[PBEsol+DMFT] HfZr2TiN2 (Pm, no. 6): electronic heat capacity coefficient = 7.932 mJ/(mol K²)
[DFT-r2SCAN] BaMgSn6 (P4/mmm): distance to the convex hull = 138 meV/atom, cohesive energy = 3.09 eV/atom, density of states at the Fermi level = 0.55 per eV per atom, unenhanced Sommerfeld coefficient γ = 10.48 mJ/(mol K²), crystallographic density Dx = 5.84 g cm⁻³, energy of formation including the spin-orbit interaction = -0.173 eV/atom
[DFT-r2SCAN] Ba4CaCu3O9 (Pm-3n, no. 223): distance to the convex hull = 15 meV/atom, cohesive energy = 4.87 eV/atom, density of states at the Fermi level = 0.25 per eV per atom, unenhanced Sommerfeld coefficient γ = 10.0 mJ/(mol K²), crystallographic density Dx = 5.87 g cm⁻³
[r2SCAN+U] YCoTeO6 (P-31c, no. 163): CV at 50 K = 17.1 J/(mol K), CV at 100 K = 54.0 J/(mol K), CV at 200 K = 118.8 J/(mol K), CV at 298 K = 159.3 J/(mol K), CV at 600 K = 204.3 J/(mol K), CV at 1000 K = 216.9 J/(mol K)
[PBEsol+DMFT] TaW2MoAs4 (Pmm2, no. 25), constrained to the TaW2MoP4 lattice: electronic heat capacity coefficient = 9.608 mJ/(mol K²)
[PBEsol+DMFT] (100)-oriented Y2Pd2Cu3 surface (C2/m, no. 12), 8.9 Å thick layer: electronic heat capacity coefficient = 7.749 mJ/(mol K²)
[DFT-r2SCAN] BaNbRuAs2 (I-4m2, no. 119): distance to the convex hull = 66 meV/atom, cohesive energy = 4.92 eV/atom, density of states at the Fermi level = 0.51 per eV per atom, unenhanced Sommerfeld coefficient γ = 6.05 mJ/(mol K²), crystallographic density Dx = 7.09 g cm⁻³
[DFT-r2SCAN] Heusler Ni2ZrIn: distance to the convex hull = 1 meV/atom, cohesive energy = 4.79 eV/atom, density of states at the Fermi level = 0.80 per eV per atom, unenhanced Sommerfeld coefficient γ = 7.52 mJ/(mol K²), crystallographic density Dx = 8.72 g cm⁻³
[DFT-r2SCAN] La4Mg3Ge (P4/mmm, no. 123): distance to the convex hull = 66 meV/atom, cohesive energy = 3.40 eV/atom, density of states at the Fermi level = 0.91 per eV per atom, unenhanced Sommerfeld coefficient γ = 17.12 mJ/(mol K²), crystallographic density Dx = 4.83 g cm⁻³
[PBEsol+DMFT] Ni5Cu (P-6m2, no. 187): electronic heat capacity coefficient = 128.34 mJ/(mol K²)
[r2SCAN, harmonic] rock-salt titanium carbide (TiC): upper-to-lower edge frequency ratio of the lowest phonon band gap (r2SCAN, 1 if no gap) = 1.1, zero-point energy EZP from r2SCAN phonons = 83.7 meV/atom, S_vib(298 K, r2SCAN) = 24.6 J/(mol K), CV per unit volume at 298 K (r²SCAN, harmonic) = 2.776 MJ/(m³·K) [measured: standard entropy = 24.2 J/(mol K) (298.15 K)]
[DFT-r2SCAN] Ni4Sb3Te5 (R3): distance to the convex hull = 65 meV/atom, cohesive energy = 3.31 eV/atom, density of states at the Fermi level = 0.51 per eV per atom, unenhanced Sommerfeld coefficient γ = 14.5 mJ/(mol K²), crystallographic density Dx = 8.03 g cm⁻³, energy of formation including the spin-orbit interaction = -0.175 eV/atom
[r2SCAN+rVV10] non-crystalline Si–Zr–La–O–N (25 at.% Si, 7.2 at.% Zr, 5.7 at.% La, 40.4 at.% O and 21.7 at.% N) (remark: a learned potential made the glass): phonon entropy at 300 K = 1.84 k_B per atom, E_ZPE = 92.3 meV/atom
[DFT-r2SCAN] Pd3Sn4 (C2/m, no. 12): distance to the convex hull = 8 meV/atom, cohesive energy = 4.04 eV/atom, density of states at the Fermi level = 0.32 per eV per atom, unenhanced Sommerfeld coefficient γ = 5.32 mJ/(mol K²), crystallographic density Dx = 9.15 g cm⁻³, energy of formation including the spin-orbit interaction = -0.418 eV/atom
[DFT-r2SCAN] Ti2Pt2InBi (I-42d): phonon contribution to the entropy (T = 50 K) = 25.2 J/(mol K), phonon contribution to the entropy (T = 100 K) = 76.8 J/(mol K), phonon contribution to the entropy (T = 200 K) = 159.0 J/(mol K), phonon contribution to the entropy (T = 298 K) = 214.2 J/(mol K), phonon contribution to the entropy (T = 600 K) = 316.2 J/(mol K), phonon contribution to the entropy (T = 1000 K) = 391.8 J/(mol K)
[PBEsol+DMFT] (001)-oriented ZrTiSn surface (I4/mmm, no. 139), 7.8 Å thick layer: electronic heat capacity coefficient = 18.333 mJ/(mol K²)